DFT results

Dy3CuGeS7 (P63), (0001) surface, ending in S over 3 Dy and, on the other side, ending in Ge over 3 S | r2SCAN | mean surface energy: 0.79 J/m² | mean tensile surface stress averaged over directions: 1.2 N/m
AgCr2S4 (Fd-3m), (111) surface, ending in half a plane of S over Ag and, on the other side, ending in half a plane of S over S | r2SCAN | mean surface energy: 0.91 J/m² | mean tensile surface stress averaged over directions: 0.4 N/m
rhombohedral BiInS2 (0001) (R-3m, rhombohedral), S-terminated, with In beneath and, on the other side, Bi-terminated, with S beneath | r2SCAN+rVV10 | mean surface energy: 0.82 J/m² | mean tensile surface stress averaged over directions: 0.0 N/m
rhombohedral F3Ge3O4P (11-20) (R3, rhombohedral), GeF-terminated, with O beneath and, on the other side, F-terminated, with Ge beneath | r2SCAN | mean surface energy: 0.087 J/m² | filled surface states above valence top: 0.44 eV | mean tensile surface stress averaged over directions: -0.2 N/m
Nb2Ir2InSb (I-42d), (101) surface, ending in Ir over NbSb and, on the other side, ending in NbSb over Ir | r2SCAN | mean surface energy: 2.29 J/m² | mean tensile surface stress averaged over directions: 2.2 N/m
rhombohedral Cs2Cu3F12Zr (0001) (R-3m, rhombohedral), Cs-terminated, with 3 F beneath and, on the other side, terminated by 3 F, with 3 Cu beneath | r2SCAN | mean surface energy: 0.19 J/m² | empty surface states below conduction bottom: 0.29 eV | mean tensile surface stress averaged over directions: 0.1 N/m
ThPtIn (P-62m), (10-10) surface, ending in In over Pt and, on the other side, ending in ThPtIn over In | r2SCAN | mean surface energy: 1.41 J/m² | mean tensile surface stress averaged over directions: 1.8 N/m
half-Heusler BiCuMg (1 1 1) (F-43m, cubic), terminated by half a plane of Mg, with Bi beneath and, on the other side, terminated by half a plane of Mg, with Cu beneath | r2SCAN | mean surface energy: 0.82 J/m² | mean tensile surface stress averaged over directions: 0.1 N/m
cubic C12La21Mn8Sn7 (1 0 0) (Fm-3m, cubic), La5Sn5-terminated, with 2 C beneath and, on the other side, terminated by 2 C, with 4 La beneath | r2SCAN | mean surface energy: 0.91 J/m² | mean tensile surface stress averaged over directions: 0.6 N/m
hexagonal CGaTaTi (10-11) (P63mc, hexagonal), Ta-terminated, with C beneath and, on the other side, Ga-terminated, with Ta and C beneath | r2SCAN | mean surface energy: 2.40 J/m² | mean tensile surface stress averaged over directions: 1.8 N/m
orthorhombic CrMnV6 (1 0 0) (Amm2, orthorhombic), V3Mn-terminated, with V3Cr beneath and, on the other side, V3Cr-terminated, with V3Mn beneath | r2SCAN | mean surface energy: 2.59 J/m² | mean tensile surface stress averaged over directions: 0.3 N/m
orthorhombic Fe11Si (0 0 1) (Cmmm, orthorhombic), Fe2Si-terminated, with 3 Fe beneath and, on the other side, terminated by 3 Fe, with 3 Fe and 3 Fe beneath | r2SCAN | mean surface energy: 2.27 J/m² | mean tensile surface stress averaged over directions: 1.7 N/m